## As–Sb–Te–Se glass (35 at.% As, 31 at.% Sb, 13 at.% Te and 21 at.% Se)
r2SCAN+rVV10 results
remark: a learned potential made the glass
harmonic vibrational heat capacity per unit mass at 500 K: 0.253 kJ/(kg K)
harmonic vibrational heat capacity per unit mass at 600 K: 0.254 kJ/(kg K)